## orthorhombic silicon carbide (SiC) [Aem2, orthorhombic]
HSE results
unit-cell volume (120 atoms): 1248 Å³

## tetragonal Sr2InAg4Ga3 [P-4m2, tetragonal]
r²SCAN results
unit-cell volume: 226.6 Å³
number of atoms in the cell: 10